First-principles data

Formula; Symmetry; Functional; Maximum magnitude of the atomic-sphere moment μ(Ir) [Bohr magnetons]
Ag2IrBr4F2; C2/m; HSE06 hybrid DFT; 0.48